Simulation summary

When LiNiSe2 in P-3m1 is calculated with r²SCAN+rVV10, the cell volume V is 67.80 Å³ and the number of atoms in the cell is 4. When cubic PdBe$_{4}$Zn in F$\bar{4}$3m, No. 216 is calculated with r²SCAN, the cell volume V (Z = 4) is 232.8 Å³.